- C₁₅H₁₁NS (Cmc2₁): r2SCAN+rVV10 unsigned quadrupole coupling constant (QCC) of S 39.3 MHz, frequency of the uppermost S NQR line 21.3 MHz
- Ba-Pt-Al compound BaPtAl₂ (R3̄m): r2SCAN total magnetic moment per atom 0.16 Bohr magnetons per atom
- C18H26CuN4O4 (P-1): r2SCAN with spin–orbit coupling m_L(Cu) with the spin axis along [0.25 1 −0.91] 0.021 μB, m_L(Cu) with the spin axis along [1 −0.95 −0.50] 0.022 μB
- Y-Co-Ga compound YCo₄Ga (P6/mmm): r2SCAN calculated band gap E_g 0.00 eV
- As₂Cd₃O₈ (P2₁/c), Hᵢ, in the growth limit that most favours this defect: r2SCAN with HSE06 band edges defect formation energy with E_F halfway between the VBM and CBM -0.51 eV
- Ca5Rh2 (C2/m): r2SCAN (ρλ)_max (worst transport axis) 30.0 ×10⁻¹⁶ Ω m²
- rhombohedral PtCoO₂(0001)/cubic SiC₂N₄(111) interface: r2SCAN+rVV10 minimum atom–atom distance between film and substrate 2.00 Å, interfacial dipole energy 0.609 eV
- AlSbSe₃ (Cmc2₁): r2SCAN+rVV10 distance to the convex hull 32 meV per atom, cohesion energy 3.54 eV atom⁻¹, density 4.65 g/cm^3, formation energy E_f calculated with spin–orbit coupling (SOC) -0.604 eV atom⁻¹